DFT results

formula	space group	theory	result
tetragonal V2In	No. 139	N12	unit cell volume 94.20 Å³; number of atoms in the cell 6
tetragonal AgMg2GaTe4	No. 121	PET-OMat-S (machine-learned potential)	unit cell volume (Z = 2) 529.4 Å³
MgWO4	P-1	DFT-r2SCAN	unit cell volume (12 atoms) 157.9 Å³
monoclinic Sn2Sb2STe4	No. 12	rev-vdW-DF2	unit cell volume 553.2 Å³; number of formula units Z 2
tetragonal BaAlAu2Zn	No. 119	DFT-PBEsol	unit cell volume (Z = 2) 222.5 Å³
CsAuIBr2	I4/mmm	r2SCAN+rVV10	unit cell volume (20 atoms) 719.8 Å³
tetragonal SrCaTeSe	No. 129	r2SCAN+rVV10	unit cell volume 249.3 Å³; number of atoms in the cell 8
trigonal Mg2HgF6	No. 162	r2SCAN+rVV10	unit cell volume (Z = 1) 112.2 Å³
monoclinic Sr8AgCu15O16	No. 12	DFT-HSE06	unit cell volume (80 atoms) 1195 Å³
ScInTe2	Cm	PET-OMat-S (machine-learned potential)	unit cell volume 251.1 Å³; number of formula units Z 2
half-Heusler TiRhSb	F-43m	PET-OMAD-S (machine-learned potential)	unit cell volume 223.2 Å³; number of atoms in the cell 12
Li2CuBi	Fm-3m	PET-MAD-S 1.6 (machine-learned potential)	unit cell volume 268.2 Å³; number of formula units Z 4